- yavapaiite-type SrGeP₂O₈ (C2/m, no. 12), [010] axis strained uniaxially by +1%: HSE06+BSE Eb^exc of the direct-exciton ground state 1.222 eV, refractive index at λ = 589 nm from the Bethe–Salpeter equation 1.748
- SrLaZn10 (Pmmm), (011) surface, ending in SrLaZn2 over 2 Zn: r²SCAN vacuum work function 2.82 eV